Computed values

Calculations on monoclinic InSb₂Se [No. 12] with r2SCAN+rVV10 (remark: has imaginary modes; may be too low, without LO-TO splitting) yield a high-frequency edge of the phonon DOS of 202 cm-1. With r2SCAN+rVV10 with HSE06 band edges, we obtain for the BaMg₂P₂ (0001)/BaSe₃ (100) heterointerface, fit 2 a ΔE_v (BaMg₂P₂ relative to BaSe₃) of 0.653 eV and a ΔE_c (BaMg₂P₂ relative to BaSe₃) of 0.553 eV. Calculations on monoclinic Mn₆O₇F₅ [No. 5] with r2SCAN+U yield an E(VB) − E(VB−1) in the spin channel of the valence-band maximum of 0.06 eV. With PET-MAD-S 1.6 (machine-learned potential), we obtain for Ti4SeS [P-6m2] a lowest ω_opt(Γ) (< 0 if imaginary) of 100.5 cm-1.